DFT results

[r²SCAN and r²SCAN+rVV10] Sn2BeMgAs4 (space group I-4) (remark: signs depend on the cell's orientation): electronic contribution to the Pockels coefficient r63 = -2.40 pm/V, electronic contribution to the Pockels coefficient r41 = -2.41 pm/V, electronic contribution to the Pockels coefficient r51 = -1.13 pm/V, electronic contribution to the Pockels coefficient r13 = -1.13 pm/V
[r²SCAN] V2TiBi6O16 (space group C2) (remark: signs depend on the cell's orientation): electronic contribution to the Pockels coefficient r32 = 0.09 pm/V, electronic contribution to the Pockels coefficient r43 = 0.09 pm/V, electronic contribution to the Pockels coefficient r61 = 0.26 pm/V, electronic contribution to the Pockels coefficient r22 = 0.56 pm/V, electronic contribution to the Pockels coefficient r63 = -0.02 pm/V, electronic contribution to the Pockels coefficient r12 = 0.26 pm/V
[r²SCAN and r²SCAN+rVV10] Mg3Si4O12 (space group Cc) (remark: signs depend on the cell's orientation): electronic contribution to the Pockels coefficient r33 = 0.01 pm/V, electronic contribution to the Pockels coefficient r62 = 0.00 pm/V, electronic contribution to the Pockels coefficient r13 = 0.00 pm/V, electronic contribution to the Pockels coefficient r23 = 0.00 pm/V, electronic contribution to the Pockels coefficient r42 = 0.00 pm/V, electronic contribution to the Pockels coefficient r51 = 0.00 pm/V
[r²SCAN] MgZn7Se8 (space group F-43m) (remark: signs depend on the cell's orientation): electronic contribution to the Pockels coefficient r41 = -2.12 pm/V
[r²SCAN] alpha-BiB3O6 (remark: signs depend on the cell's orientation): electronic contribution to the Pockels coefficient r61 = 0.31 pm/V, electronic contribution to the Pockels coefficient r12 = 0.33 pm/V, electronic contribution to the Pockels coefficient r41 = 0.89 pm/V, electronic contribution to the Pockels coefficient r22 = 0.92 pm/V, electronic contribution to the Pockels coefficient r63 = 0.83 pm/V, electronic contribution to the Pockels coefficient r32 = 0.24 pm/V
[r²SCAN] CdAsP (space group I2_12_12_1) (remark: signs depend on the cell's orientation): electronic contribution to the Pockels coefficient r63 = 0.17 pm/V, electronic contribution to the Pockels coefficient r41 = 0.19 pm/V, electronic contribution to the Pockels coefficient r52 = 0.15 pm/V
[r²SCAN] KZn4Sb3O12 (space group R3) (remark: signs depend on the cell's orientation): electronic contribution to the Pockels coefficient r33 = -0.47 pm/V, electronic contribution to the Pockels coefficient r11 = -0.26 pm/V, electronic contribution to the Pockels coefficient r13 = 0.26 pm/V, electronic contribution to the Pockels coefficient r41 = 0.00 pm/V, electronic contribution to the Pockels coefficient r22 = 0.09 pm/V, electronic contribution to the Pockels coefficient r51 = 0.25 pm/V
[r²SCAN] Al2GaN3 (space group Cc) (remark: signs depend on the cell's orientation): electronic contribution to the Pockels coefficient r33 = 0.32 pm/V, electronic contribution to the Pockels coefficient r11 = -0.23 pm/V, electronic contribution to the Pockels coefficient r23 = -0.17 pm/V
[r²SCAN] AlTa3P6O24 (space group R3) (remark: signs depend on the cell's orientation): electronic contribution to the Pockels coefficient r33 = 0.55 pm/V, electronic contribution to the Pockels coefficient r11 = 0.33 pm/V, electronic contribution to the Pockels coefficient r13 = -0.22 pm/V, electronic contribution to the Pockels coefficient r22 = -0.29 pm/V, electronic contribution to the Pockels coefficient r51 = -0.23 pm/V, electronic contribution to the Pockels coefficient r41 = 0.00 pm/V
[r²SCAN and r²SCAN+rVV10] GaInZnSe4 (space group I-4) (remark: signs depend on the cell's orientation): electronic contribution to the Pockels coefficient r63 = -3.17 pm/V, electronic contribution to the Pockels coefficient r41 = -3.21 pm/V, electronic contribution to the Pockels coefficient r51 = 0.44 pm/V, electronic contribution to the Pockels coefficient r13 = 0.44 pm/V